Within HSE06, hexagonal AgLi₃Te [P6₃/m, #176] is found to have a unit cell volume of 225.4 Å³ and a number of formula units Z of 2.
hexagonal AlCoFe [P6₃/mmc, #194] was studied in MACE-MPA-0 (machine-learned potential), where its unit cell volume equals 72.41 Å³, its number of formula units Z equals 2 and its volume per atom equals 12.07 Å³.
tetragonal CuRaSF [P4/nmm, #129] was studied in r2SCAN+rVV10, where its unit cell volume equals 159.0 Å³, its number of formula units Z equals 2 and its volume per atom equals 19.88 Å³.
monoclinic BiYO₄ [C2/c, #15] was studied in PET-OMat-S (machine-learned potential), where its unit cell volume (Z = 4) equals 327.6 Å³.
Within HSEsol, Nd3AlSe6 [Cmc21] is found to have a unit cell volume of 1090 Å³, a number of formula units Z of 4 and a volume per atom of 27.25 Å³.
NiCO3 [R-3c] was studied in PBE+U, where its unit cell volume (hexagonal axes, Z = 6) equals 284.1 Å³ and its volume per atom equals 9.470 Å³.
trigonal ZnSrS₂O₈ [P-3, #147] was studied in PBEsol, where its unit cell volume equals 149.2 Å³ and its number of atoms in the cell equals 12.
Within PET-MAD-S 1.6 (machine-learned potential), In2Ga2S3Se [Pm] is found to have a unit cell volume of 191.1 Å³ and a number of formula units Z of 1.